First-principles data

We ran HSE06 on filled skutterudite CeFe4P12 and found that its C$_{33}$ is 368 GPa, its C$_{44}$ is 136 GPa and its C$_{66}$ is 136 GPa.
When BaSr$_2$AlO (#123) is calculated with SOGGA, the C$_{33}$ is 76.65 GPa, the C$_{44}$ is 27.89 GPa, the Poisson's ratio (Hill) is 0.249, the polycrystalline longitudinal sound velocity is 4.178 km/s, the v$_t$ (polycrystal) is 2.414 km/s and the Debye temperature from elastic constants is 262.8 K.
We ran PBEsol on PtAgRu$_6$ (#123) and found that its C$_{33}$ is 461.6 GPa, its C$_{44}$ is 187.8 GPa, its Poisson's ratio (Hill) is 0.270, its polycrystalline longitudinal sound velocity is 6.161 km/s, its v$_t$ (polycrystal) is 3.460 km/s and its Debye temperature from elastic constants is 476.9 K.
We ran HSE06 on PtAlO2 (R-3m) and found that its C$_{33}$ is 774.5 GPa, its C$_{44}$ is 79.03 GPa, its Poisson's ratio (Hill) is 0.276, its polycrystalline longitudinal sound velocity is 6.349 km/s, its v$_t$ (polycrystal) is 3.534 km/s and its Debye temperature from elastic constants is 538.5 K.